DFT results

Within r²SCAN, triclinic Si12O23 (space group P1) is found to have a ratio of the heavier carrier's mean mass to the lighter one's of 9.01.